Computed values

Compound; Space group; Method; Remark; Result
AgSb2; No. 164; OFR2; -; "cell volume V 74.25 Å³; number of atoms in the cell 3; volume per atom 24.75 Å³"
Sb4Te4SeS3; No. 1; hybrid DFT (HSE06); doubtful: this method may have relaxed the cell to another structure than the given one; "cell volume 384.4 Å³; number of atoms in the cell 12"
Ta4Nb4Ru; No. 139; DFT (r2SCAN); -; "volume of the conventional unit cell 312.8 Å³; number of formula units Z 2"
In2GaAl3As6; No. 115; DFT (r2SCAN); -; "unit cell volume 295.0 Å³; number of formula units Z 1"
Al3Pb; No. 221; EAM (force field); -; "unit cell volume 86.14 Å³; number of formula units Z 1; volume per atom 21.54 Å³"
ScNiAl4Si2; No. 166; DFT (r2SCAN); -; "unit-cell volume (hexagonal axes, 24 atoms) 411.6 Å³; volume per atom 17.15 Å³"
BaSrCuO3; Imm2; SevenNet-l3i5 (machine-learned potential); -; "conventional cell volume 195.9 Å³; number of formula units Z 2"
NbGaF6; No. 225; PET-MAD-S 1.6 (machine-learned potential); -; cell volume V (Z = 4) 765.5 Å³
C6H16Cl4CoN2; No. 15; r2SCAN+rVV10; -; "unit-cell volume 1210 Å³; number of formula units Z 4"
Sb(N3)3; No. 2; r2SCAN+rVV10; -; "unit-cell volume 282.2 Å³; number of formula units Z 2"
CdZnS2; No. 160; PET-OMat-S (machine-learned potential); -; unit-cell volume (hexagonal axes, 24 atoms) 554.2 Å³
SrLu2O4; Pnma; DFT (r2SCAN); -; cell volume (28 atoms) 392.0 Å³
InI; No. 63; PET-OMat-S (machine-learned potential); -; "unit cell volume 312.4 Å³; number of formula units Z 4; volume per atom 39.05 Å³"
PbGe3C2; No. 156; CHGNet 0.3.0 (machine-learned potential); doubtful: it relaxed to a cell whose proportions differ from the given one's by over 8%; "volume of the conventional unit cell 112.2 Å³; number of formula units Z 1; volume per atom 18.71 Å³"
MnGaAl2; No. 139; HSE12s; doubtful; "unit cell volume 133.1 Å³; number of formula units Z 2; volume per atom 16.64 Å³"
CaHoAl6; P-6m2; DFT (r2SCAN); -; "cell volume 159.0 Å³; number of atoms in the cell 8"